Within HSE06, the (0 0 1) surface plane of CuAu-type InGaAs2 (terminated by half a layer of Ga over As, from the bulk band edges) is found to have a surface electron affinity of 4.30 eV.

BaTa2O6 (barium metatantalate) (space group C2/m) (at T = 600 K) was studied in r²SCAN, where its κ_lat equals 2.5 W/m·K, its phonon thermal conductivity of the isotopically pure crystal equals 2.6 W/m·K, its lattice thermal conductivity of a polycrystal with 100 nm grains equals 2.0 W/m·K, its lattice contribution to the thermal diffusivity equals 1.0 mm²/s, its ρc_v equals 2.44 MJ/(m³ K) and its heat-capacity-weighted anharmonic phonon linewidth as a percentage of frequency equals 5.2.

La6NiBi2 (space group P-62m) was studied in r2SCAN+rVV10, where its unscreened plasma frequency equals 1.57 eV, its square root of the mean-square Fermi velocity equals 2.07 ×10⁵ m/s, its ρλ equals 44.9 ×10⁻¹⁶ Ω m², its lowest Drude plasma frequency equals 1.39 eV, its largest principal plasma frequency equals 1.88 eV and its product of resistivity and electron mean free path along the most favourable axis equals 33.8 ×10⁻¹⁶ Ω m².

Within r2SCAN+D3(BJ), HfVSn3S10 (space group P3m1) is found to have a largest atomic spin magnetic moment of 1.439 μ_B.

PbHgO (space group P4/nmm) was studied in r2SCAN+rVV10, where its imaginary dielectric function ε2 (interband only) at 3 eV equals 20 and its imaginary dielectric function ε2 (interband only) at 5 eV equals 4.6.

PdTeO4 (space group C2/c) was studied in r²SCAN, where its hole eff. mass (b direction) equals 4.7 m_0, its effective mass of holes along c* equals 6.4 m_0 and its effective mass of holes in the a direction equals 48 m_0.

Within r2SCAN+rVV10, Ag2CdP2S6 (space group C2/c) is found to have an electron effective mass at 3° from the normal to the ab plane of 1.6 m_0 and an electron mass transverse to that direction of 0.21 m_0.

Within r²SCAN, CaCrOsP2 (space group I-4m2) is found to have a N(EF) including spin-orbit coupling of 0.27 per eV per atom and a cohesive energy Ec including the spin-orbit interaction of 4.79 eV per atom.

Within r²SCAN, RuCoNi2 (space group R-3m) is found to have a calculated energy band gap of 0.00 eV.

Within r2SCAN and r2SCAN+rVV10, chalcopyrite cadmium tin diphosphide (space group I-42d) (remark: signs depend on the cell's orientation) is found to have a 63 component of the linear electro-optic tensor r of -4.10 pm/V and a 41 component of the linear electro-optic tensor r of -3.97 pm/V.

MgInBr3 (space group Pnma) was studied in r2SCAN+rVV10 and r2SCAN, where its Fröhlich coupling constant α for electrons equals 4.33, its Eb (electron polaron) equals 79 meV, its dimensionless Fröhlich hole–phonon coupling constant equals 4.77, its binding energy E_pol of a hole polaron equals 87 meV and its mean LO phonon frequency ωLO equals 17 meV.

Within r²SCAN, HfZn3Ga3 (space group R-3m) is found to have an electronic density of states near the Fermi level (within about 0.4 eV) of 0.263 states/eV per atom, a G_Hill of 51.73 GPa, a Young's modulus E in the Hill approximation of 129.7 GPa, a C11 of 189.0 GPa, a C12 of 57.08 GPa and a C13 of 38.33 GPa.

YCr2Si2C (space group P4/mmm) was studied in r²SCAN, where its average spin moment ms per Cr site including the moments it induces equals 1.47 μ_B.

AgPF6 (space group Fm-3m) was studied in r²SCAN, where its band gap pressure coefficient equals -58.0 meV/GPa, its calculated slope of Eg versus the natural logarithm of volume equals 1.80 eV, its calculated change in the smallest direct energy gap per unit volumetric strain equals 1.79 eV and its bulk modulus equals 31.1 GPa.

Within r²SCAN, Na3Ga3Te2O12 garnet is found to have a density of states effective mass for electrons of 0.37 m_0, an effective DOS Nc (T = 300 K) of 5.7e+18 cm⁻³, an energy offset of the second conduction band from the first of 1.63 eV, a hole effective mass mh* of 5.9 m_0, a density-of-states mass md* for holes of 8.0 m_0 and a VB effective density of states at 300 K of 5.7e+20 cm⁻³.

CaAlGaSe4 (space group Ama2) was studied in GGA-PBEsol, where its average electron effective mass equals 0.42 m_0.